Computed values

BaFeN3 (Pmc21) was studied in r²SCAN, where its volume of the conventional unit cell equals 172.2 Å³ and its number of formula units Z equals 2.
rhombohedral Ba2SrLu4O9 (R3) was studied in PBEsol, where its volume of the conventional unit cell (hexagonal axes, 48 atoms) equals 746.3 Å³.
orthorhombic Cs2As3 (Fddd) was studied in r²SCAN, where its volume of the conventional unit cell equals 3244 Å³, its number of atoms in the cell equals 80 and its volume per atom equals 40.55 Å³.
RbK3Cd2Sn2 (Pm) was studied in r²SCAN, where its volume of the conventional unit cell equals 311.4 Å³ and its number of formula units Z equals 1.
Within SevenNet-0 (machine-learned potential), rhombohedral Fe2Se3 (R-3c) is found to have a volume of the conventional unit cell (hexagonal axes) of 508.4 Å³ and a number of atoms in the cell of 30.
NbNi3 (Pmmn) was studied in PW91, where its volume of the conventional unit cell (8 atoms) equals 98.92 Å³.
tetragonal ZrTiPd2Si2 (P-4m2) was studied in r²SCAN, where its volume of the conventional unit cell (6 atoms) equals 106.2 Å³.
monoclinic C5H12AlN (P21/c) was studied in r²SCAN+rVV10, where its volume of the conventional unit cell (76 atoms) equals 649.8 Å³ and its volume per atom equals 8.550 Å³.
Within SevenNet-0 (machine-learned potential), AuPb2Sn2 (Aea2) (remark: doubtful: it relaxed to a cell whose proportions differ from the given one's by over 8%) is found to have a volume of the conventional unit cell (Z = 4) of 566.7 Å³.
Within r²SCAN+rVV10, triclinic TlAsCl4 (P-1) is found to have a volume of the conventional unit cell of 684.2 Å³ and a number of atoms in the cell of 24.
monoclinic Pb2ZnSnSe4 (P2/m) was studied in HSE06, where its volume of the conventional unit cell (Z = 1) equals 208.8 Å³.
Within PET-OMAD-S (machine-learned potential), monoclinic LaWN2 (C2/m) is found to have a volume of the conventional unit cell of 115.8 Å³ and a number of atoms in the cell of 8.
Within r²SCAN, hexagonal Y4GaN3 (P63/mmc) is found to have a volume of the conventional unit cell of 275.0 Å³ and a number of formula units Z of 2.
Within r²SCAN, tetragonal Ti2Mn2RuIrSi2 (P-4m2) is found to have a volume of the conventional unit cell (8 atoms) of 101.2 Å³.
Within PBEsol, PtCo3GeSi3 (R3) is found to have a volume of the conventional unit cell (hexagonal axes) of 283.0 Å³ and a number of formula units Z of 3.
hexagonal Rb6ZnS4 (P63mc) was studied in r²SCAN+rVV10, where its volume of the conventional unit cell equals 698.3 Å³ and its number of formula units Z equals 2.
Within r²SCAN, Pb2PtO6 (P42/mnm) is found to have a volume of the conventional unit cell (Z = 2) of 233.8 Å³.
Within LDA, rhombohedral TiScO3 (R3c) is found to have a volume of the conventional unit cell (hexagonal axes, 30 atoms) of 317.0 Å³.
Ta2SiGe (Pmmm) was studied in PET-OMAD-S (machine-learned potential), where its volume of the conventional unit cell equals 63.79 Å³ and its number of formula units Z equals 1.
Within r²SCAN, LiGaO2 (P41212) is found to have a volume of the conventional unit cell (16 atoms) of 178.2 Å³.
Within WC, cubic TaAl (Pm-3m) is found to have a volume of the conventional unit cell of 32.74 Å³ and a number of formula units Z of 1.
Within PBEsol, monoclinic HfTiSi4 (C2/m) is found to have a volume of the conventional unit cell of 358.2 Å³ and a number of formula units Z of 4.
tetragonal Hg2SnGeP4 (I-4) was studied in HSE06, where its volume of the conventional unit cell equals 381.3 Å³ and its number of formula units Z equals 2.
Within r²SCAN, monoclinic YPd3Si2 (C2/m) is found to have a volume of the conventional unit cell (Z = 6) of 598.7 Å³.